Calculated properties

[r2SCAN+rVV10] I4KSc (space group C2/c): shortest Sc–I bond length = 2.81 Å, shortest K–I bond length = 3.42 Å
[r²SCAN] AlCa2LiSi2 (space group Ibam): shortest Al–Si bond length = 2.57 Å, shortest Li–Si bond length = 2.68 Å, shortest Ca–Si bond length = 3.08 Å
[r2SCAN+rVV10] Ag3Se3Sr (space group R-3): shortest Ag–Se bond length = 2.65 Å, shortest Sr–Se bond length = 3.08 Å
[r²SCAN] Al5TiZr6 (space group Immm): shortest Zr–Al bond length = 2.96 Å, shortest Zr–Ti bond length = 2.96 Å
[r²SCAN] Ce2Ga10Pd (space group I4/mmm): Ga–Ga nearest-neighbor distance = 2.42 Å, shortest Pd–Ga bond length = 2.57 Å, shortest Ce–Ga bond length = 3.27 Å
[r²SCAN] La21Mn8Sn7C12 (space group Fm-3m): shortest Mn–C bond length = 1.92 Å, shortest La–C bond length = 2.67 Å, shortest La–Sn bond length = 3.39 Å
[r²SCAN] Fe2Si (space group P4/mmm): shortest Fe–Si bond length = 2.37 Å, Fe–Fe nearest-neighbor distance = 2.44 Å
[r²SCAN] B6InLa4Ni2 (space group R-3m): B–B nearest-neighbor distance = 1.79 Å, shortest Ni–B bond length = 2.12 Å, shortest La–B bond length = 2.82 Å, shortest Ni–In bond length = 2.98 Å